Calculated properties

P (space group P2/m, #10) by rVV10 -> unit-cell volume (4 atoms) 83.33 Å³
HgNa₄P₂ (space group R-3m, #166) by DFT-HSE06 -> unit cell volume (hexagonal axes, Z = 3) 554.2 Å³
AgO (space group I4₁/a, #88) by DFT-r2SCAN -> unit cell volume 430.4 Å³, number of atoms in the cell 32
CuMgRuSn (space group F-43m, #216) by HSE03 -> volume of the unit cell (16 atoms) 250.7 Å³
Cd₂MgO₃ (space group P-3m1, #164) by DFT-r2SCAN -> unit cell volume 71.27 Å³, number of formula units Z 1
O₅STi (space group Pnma, #62) by DFT-PBE -> unit cell volume (Z = 4) 395.0 Å³
InNbRu₂ (space group Fm-3m, #225) by DFT-PBEsol -> unit cell volume 250.6 Å³, number of atoms in the cell 16
Ge₂MgNi₂ (space group I4/mmm, #139) by DFT-r2SCAN -> unit cell volume 150.9 Å³, number of atoms in the cell 10
Cl₄K₃Rb (space group Cmmm, #65) by optB88-vdW -> cell volume V 505.4 Å³, number of formula units Z 2
Cl (space group Cmce, #64) by rev-vdW-DF2 -> volume of the conventional unit cell (8 atoms) 206.2 Å³
ordered PbS₀.₅Se₀.₅ (space group I4₁/amd, #141) by DFT-PBEsol -> unit cell volume (16 atoms) 433.4 Å³, volume per atom 27.09 Å³
Ag3B7O13Br (space group F-43c) by DFT-r2SCAN -> volume of the conventional unit cell 1893 Å³, number of atoms in the cell 192
C₇Nb₂Zr₆ (space group P4₃32, #212) by DFT-r2SCAN -> unit-cell volume 804.6 Å³, number of formula units Z 4, volume per atom 13.41 Å³
Mn₃Pt₁₂Ti (space group P4/mmm, #123) by DFT-r2SCAN -> unit cell volume (16 atoms) 239.5 Å³
CGeSi₈Sn₆ (space group Amm2, #38) by GFN1-xTB (tight binding) -> unit cell volume (32 atoms) 745.6 Å³
MgNiGe3As4 (space group C2/m) by r2SCAN+rVV10 -> conventional cell volume (36 atoms) 731.5 Å³